First-principles data

When monoclinic ordered CdS0.375Se0.625 [#10] is calculated with LDA, the unit cell volume is 335.1 Å³ and the number of atoms in the cell is 16. We ran optB86b-vdW on K2Ca(CO3)2 [R-3m] and found that its cell volume (hexagonal axes, Z = 3) is 449.5 Å³. When KSc4As3Te2 [P63/mmc] is calculated with r²SCAN, the unit-cell volume (20 atoms) is 493.2 Å³ and the volume per atom is 24.66 Å³. We ran r²SCAN on Ra3Ir2O9 [R-3c] and found that its cell volume (hexagonal axes, 84 atoms) is 1304 Å³. When cubic Ti2CuS4 is calculated with LDA, the conventional cell volume (56 atoms) is 950.4 Å³. We ran rVV10 on cubic BiPu4As3 [#221] and found that its unit cell volume (8 atoms) is 225.2 Å³ and its volume per atom is 28.15 Å³. When Pt7Te [Fm-3m] is calculated with r2SCAN+rVV10, the unit-cell volume (32 atoms) is 508.8 Å³ and the volume per atom is 15.90 Å³. We ran GGA-PBE on tetragonal Co3Zr2Tb2P8 [#115] and found that its unit cell volume is 241.5 Å³ and its number of atoms in the cell is 15. When trigonal SbGaN2 [#164] is calculated with SevenNet-l3i5 (machine-learned potential), the volume of the unit cell is 159.0 Å³ and the number of atoms in the cell is 12. We ran GGA-PBEsol on hexagonal Hf5Si3N [#193] and found that its unit-cell volume (18 atoms) is 286.0 Å³ and its volume per atom is 15.89 Å³. When orthorhombic TaNaK2Se2S2 [#42] is calculated with r2SCAN+rVV10, the unit cell volume is 886.1 Å³ and the number of atoms in the cell is 32. We ran optB86b-vdW+U on tetragonal copper(I) gallium oxide [#99] and found that its unit cell volume is 50.39 Å³ and its number of atoms in the cell is 4. We ran r2SCAN+rVV10 on triclinic C28H26N4S4 [#2] and found that its cell volume V is 621.2 Å³ and its number of formula units Z is 1. When trigonal PbSiAsO6 [#149] is calculated with r2SCAN+rVV10, the conventional cell volume (9 atoms) is 99.54 Å³. When rhombohedral PbBaI [#166] is calculated with MACE-MPA-0+D3(BJ) (machine-learned potential), the unit cell volume (hexagonal axes) is 765.9 Å³ and the number of formula units Z is 6. When monoclinic ordered Mg0.25Hg0.5Zn0.25Se0.25Te0.75 [#8] is calculated with PET-OMat-S (machine-learned potential), the unit-cell volume is 522.0 Å³ and the number of atoms in the cell is 16. When tetragonal RuTaBa2O6 [#123] is calculated with MACE-MPA-0 (machine-learned potential), the unit cell volume (Z = 1) is 140.2 Å³. We ran GGA-PBEsol on rhombohedral ordered Hg0.5Zn0.5S0.5Se0.5 [#160] and found that its cell volume (hexagonal axes) is 285.2 Å³ and its number of atoms in the cell is 12. When TaN [P63/mmc] is calculated with HSE, the unit cell volume is 41.98 Å³, the number of formula units Z is 2 and the volume per atom is 10.49 Å³. We ran PET-MAD-S 1.6 (machine-learned potential) on WAl2 [P6422] and found that its volume of the unit cell (9 atoms) is 136.0 Å³ and its volume per atom is 15.11 Å³. When tetragonal thorium nitride chloride [#129] is calculated with HSE, the unit cell volume is 116.2 Å³ and the number of formula units Z is 2. We ran r²SCAN on LaNiSi2 [Cmcm] and found that its unit cell volume (Z = 4) is 287.8 Å³. We ran r²SCAN on tetragonal Pd2MgGd2 [#127] and found that its cell volume is 227.1 Å³ and its number of formula units Z is 2. When orthorhombic Zr4N3 [#65] is calculated with rMS-RPBEl, the unit cell volume (Z = 2) is 194.5 Å³.